First-principles data

BiFeTaO6 (space group P4_2nm) by r²SCAN+U => sizes of spin moments (with spin-orbit coupling, Fe) 4.02 μB
Sr2CmNbO6 (space group P2_1/c) by r²SCAN => sizes of spin moments (with spin-orbit coupling, Cm) 6.15 μB